formula, space group, functional, B0 [GPa]
tetragonal Pr1 Rh2 Si2, #139, r2SCAN meta-GGA, 144